NaPdH3 (Pm-3m) was studied in r2SCAN meta-GGA, where its total magnetic moment equals 0.00 μB per formula unit.
C15 LaRu2 (Fd-3m) was studied in r2SCAN0, where its total magnetic moment equals 2.20 μB per formula unit.
Y3Mg4Ga4 (Immm) was studied in DFT (PBE), where its total magnetic moment equals 0.00 μB per formula unit.
Within r2SCAN+rVV10, (ClO2F)(ClO3F) (P212121) is found to have a total magnetic moment of 0.00 μB per formula unit.
Within r2SCAN+U, MnSO4 (manganese(II) sulfate) (Pmn21) is found to have a total magnetic moment of 0.00 μB per formula unit.
Within r2SCAN meta-GGA, BaLaZn2Si2 (P-3m1) is found to have a total magnetic moment of 0.00 μB per formula unit.
LiIrZnAl (F-43m) was studied in DFT (PBE), where its total magnetic moment equals 0.00 μB per formula unit.
Within DFT (PBE), EuGe2 (europium digermanide) (P6/mmm) (remark: another spin order may be lower) is found to have a total magnetic moment of 6.87 μB per formula unit.
Within DFT (PBE), TaBe (Pm-3m) is found to have a total magnetic moment of 0.00 μB per formula unit.
Within r2SCAN+rVV10, K4H (P-3m1) is found to have a total magnetic moment of 0.00 μB per formula unit.
RbKPd2F6 (P4/mmm) was studied in r2SCAN meta-GGA, where its total magnetic moment equals 0.00 μB per formula unit.
Sr2Ru3O8 (C2/m) was studied in r2SCAN meta-GGA, where its total magnetic moment equals 0.00 μB per formula unit.
Within r2SCAN meta-GGA, CeGa2 (P6/mmm) is found to have a total magnetic moment of 1.08 μB per formula unit.
Within r2SCAN meta-GGA, FeAu2(CN)4 (C2/m) is found to have a total magnetic moment of 0.00 μB per formula unit.
Within r2SCAN meta-GGA, Ta48Ge15Se (P1) is found to have a total magnetic moment of 0.00 μB per formula unit.
Nb3Cr3N (Fd-3m) was studied in r2SCAN meta-GGA, where its total magnetic moment equals 0.67 μB per formula unit.
ReAlSi (Ibam) was studied in r2SCAN+rVV10, where its total magnetic moment equals 0.00 μB per formula unit.
Within DFT (PBEsol), VPdTe4 (Cm) is found to have a total magnetic moment of 0.00 μB per formula unit.
Within r2SCAN+U, SrLa2Mn3O9 (P-3c1) is found to have a total magnetic moment of 11.00 μB per formula unit.
Within r2SCAN meta-GGA, KNaRuF6 (P-31c) is found to have a total magnetic moment of 2.00 μB per formula unit.
Within r2SCAN meta-GGA, AlGe5 (R-3m) is found to have a total magnetic moment of 0.00 μB per formula unit.
Within DFT (PBEsol), MnCr5N3 (Cm) is found to have a total magnetic moment of 0.98 μB per formula unit.
La3MnO7 (Cmcm) was studied in r2SCAN meta-GGA, where its total magnetic moment equals 2.00 μB per formula unit.
CsPbAs (P3m1) was studied in r2SCAN+rVV10, where its total magnetic moment equals 0.00 μB per formula unit.